Computed values

Formula & Space group & Method & Result \\
\hline
Pd3Sn7 & Im-3m & r2SCAN & volume of the conventional unit cell (40 atoms) 907.9 Å³; volume per atom 22.70 Å³ \\
magnesium thallium germanide MgTlGe & P63mc, No. 186 & PET-MAD-S 1.6 (machine-learned potential) & volume of the conventional unit cell 159.0 Å³; number of atoms in the cell 6 \\
PdPtAgZn intermetallic & I4/mmm, No. 139 & vdW-DF2 & volume of the conventional unit cell 276.3 Å³; number of atoms in the cell 16 \\
ordered Sn0.375Ge0.625 & Cm, No. 8 & PBE & volume of the conventional unit cell (16 atoms) 454.3 Å³ \\
tungsten difluoride dioxide (WO2F2) & Cmcm, No. 63 & r2SCAN+rVV10 & volume of the conventional unit cell 248.8 Å³; number of formula units Z 4 \\
nickel gallium antimonide Ni3Ga2Sb2 & C2/m, No. 12 & PET-OMat-S (machine-learned potential) & volume of the conventional unit cell (14 atoms) 238.2 Å³ \\
akimotoite (MgSiO3) & R-3 & PBE0 & volume of the conventional unit cell (hexagonal axes) 262.2 Å³; number of formula units Z 6 \\
tantalum mononitride (TaN) & Amm2, No. 38 & r2SCAN & volume of the conventional unit cell (32 atoms) 352.3 Å³ \\
CsTlSe & P4/nmm & rMS-RPBEl & volume of the conventional unit cell (Z = 2) 250.6 Å³ \\
cadmium sulphide (CdS) & P63mc, No. 186 & PBEsol & volume of the conventional unit cell 198.5 Å³; number of formula units Z 4; volume per atom 24.81 Å³ \\
cinnabar (mercuric sulfide) & P3221, No. 154 & PBE+D3(BJ) & volume of the conventional unit cell (6 atoms) 140.6 Å³ \\
cubic Laves phase ytterbium dialuminide & - & r2SCAN+rVV10 & volume of the conventional unit cell 474.7 Å³; number of atoms in the cell 24 \\